Calculated properties

## elpasolite ScKCs₂Cl₆ (Fm-3m)
r2SCAN+rVV10 results
centre of the filled Cs p states: -6.00 eV

## hexagonal ZrCs₂F₆ (P6₃mc)
r²SCAN results
centre of the filled Cs p states: -3.86 eV

## Cs2LiLuCl6 (Fm-3m)
r2SCAN+rVV10 results
centre of the filled Cs p states: -5.68 eV

## cubic YK₂CsCl₆ (Fm-3m)
r2SCAN+rVV10 results
centre of the filled Cs p states: -5.49 eV

## hexagonal MgCsF₃ (P6₃/mmc)
r²SCAN results
centre of the filled Cs p states: -4.30 eV

## tetragonal AlCsCl₄ (I4₁/a)
r2SCAN+rVV10 results
centre of the filled Cs p states: -5.66 eV
height of the Cl p band's lower edge above the Cs p band's upper edge: 2.29 eV

## tetragonal ScCsF₄ (P4/mmm)
r²SCAN results
centre of the filled Cs p states: -4.47 eV